BaMgPt (space group P4/nmm) by DFT-r2SCAN => formation energy relative to the convex hull 0.0 meV atom⁻¹, energy of cohesion 3.90 eV atom⁻¹, N(E$_{F}$) 0.28 per eV per atom, bare linear specific-heat coefficient γ$_{b}$ 1.98 mJ/(mol K²), ρ 7.26 g/cm³, ΔE$_{f}$ with SOC -0.720 eV atom⁻¹